Calculated properties

## Cs2KPb2Cl7 (I4/mmm, #139)
r²SCAN+rVV10 results
main component Vzz of the EFG tensor at Cs: -4.57 ×10²¹ V/m²
asymmetry parameter of the electric field gradient at Cs: 0.00
magnitude of e²qQ/h at the Cs site: 0.379 MHz
Cs NQR frequency ν_NQR (highest line): 0.081 MHz
main component Vzz of the EFG tensor at K: 0.26 ×10²¹ V/m²
asymmetry parameter of the electric field gradient at K: 0.00

## V2RhIr5 (Amm2, #38)
r2SCAN results
enthalpy of formation: -0.54 eV atom⁻¹

## rock-salt MgO, Ag interstitial migration, q=+1
CCSD(T) embedded in RPA+ results
remark: this method missed its lab check
migration energy barrier for 3D percolation: 0.11 eV

## LiYCu2P2 (P-3m1, #164), p-type carriers
HSE06 with spin–orbit coupling results
thermoelectric power (TEP) at 300 K with doping of 1e+18 per cubic centimetre: -12 μV/K
thermoelectric power (TEP) at 300 K with doping of 1e+19 per cubic centimetre: -12 μV/K
thermoelectric power (TEP) at 300 K with doping of 1e+20 per cubic centimetre: -8 μV/K
thermoelectric power (TEP) at 300 K with doping of 1e+21 per cubic centimetre: 26 μV/K

## La3Ge2 (P4/mbm, #127)
r2SCAN results
number of electrons in occupied 4p states per Ge atom: 2.9
centroid of the occupied Ge 4p PDOS (EF = 0): -1.87 eV

## RbCd(CO3)F (P-6m2), (10-10) surface, ending in CdF over O, from the bulk band edges
r2SCAN results
surface ionisation energy: 6.54 eV

## BiAsS3 (Pnma)
r²SCAN with spin–orbit coupling results
remark: The undoped crystal's own electrons and holes change the coefficient by 10 μV/K or more up to 10¹⁹ per cm³ at 900 K, and the second set's often at heavier doping and lower temperature too. Those values hang on the gap, and on giving electrons and holes the same relaxation time. r2SCAN usually makes a gap too narrow. HSE06 gives these bands a gap of 1.29 eV
undoped thermopower S at 600 K with relaxation time inversely proportional to the DOS: -734 μV/K
undoped thermopower S at 900 K with relaxation time inversely proportional to the DOS: -491 μV/K

## Pt(111)/β-YF3-structured YF3(010)
r²SCAN+rVV10 results
interface distance d_int: 2.53 Å

## Cd3ZnTe4 (Pmm2)
HSE06 results
calculated band gap: 1.60 eV

## FeAsSe (P21), 57Fe Mössbauer spectrum
r2SCAN results
average Mössbauer isomer shift with respect to α-iron: 0.29 mm/s

## Co6ZnGe (P4/mmm, #123), spins ferromagnetic
HSE06 results
remark: doubtful
volume: 12.1 Å³ per atom

## K4ZnAs2 (R-3m, #166), As_Zn, in the growth that favours it most
r²SCAN+rVV10 with HSE06 band edges results
formation energy in the +1 charge state with the Fermi level at the valence band maximum: 0.18 eV
formation energy in the 0 charge state with the Fermi level at the valence band maximum: 0.56 eV
formation energy in the -1 charge state with the Fermi level at the valence band maximum: 2.11 eV

## SrVO2(PO4) (P21/c, #14), (010)-oriented surface, top layer O, then Sr, O and O, from the bulk band edges
r2SCAN results
surface ionisation energy: 6.93 eV

## CuPSe3 (C2/m, #12)
r²SCAN+rVV10 results
exfoliation energy: 16.7 meV Å⁻²
E_exf: 56 meV per atom
E_exf (lower-energy stacking): 16.9 meV Å⁻²
monolayer IP: 5.68 eV

## GaAl2N3 (Cc, #9)
r2SCAN results
F_vib including zero-point energy at 50 K: 92 meV per atom
F_vib including zero-point energy at 100 K: 92 meV per atom
F_vib including zero-point energy at 200 K: 87 meV per atom
F_vib including zero-point energy at 298 K: 78 meV per atom
F_vib including zero-point energy at 600 K: 19 meV per atom
F_vib including zero-point energy at 1000 K: -112 meV per atom

## crystalline Ti3VN4/ZrO2 interface
r2SCAN results
remark: a learned potential made the glass; this method failed its lab check
effective work function (EWF): 3.701 eV